Calculated properties

Q: What does hybrid DFT (HSE06) give for Ba4LuPt3O12 (C2/m, #12)?
A: The sizes of the largest moments within atomic spheres (Pt) is 0.14 μB and the sizes of the largest moments within atomic spheres (O) is 0.12 μB.

Task: estimate the PET-OMat-S (machine-learned potential) result for SrNi2Ga3 (P6/mmm, #191).
Answer: bulk modulus 82 GPa